Computed values

compound, space group, functional, result
europium platinum titanium telluride EuPtTiTe5, P21/m, r2SCAN, D_calc 7.23 g/cm³; energy relative to the most stable decomposition products 56 meV atom⁻¹; atomisation energy per atom 3.89 eV/atom; Fermi-level density of states 0.44 per eV per atom
S3 Se1 Zn4, P-43m, r2SCAN, D_calc 4.46 g/cm³; energy relative to the most stable decomposition products 8 meV atom⁻¹; atomisation energy per atom 3.09 eV/atom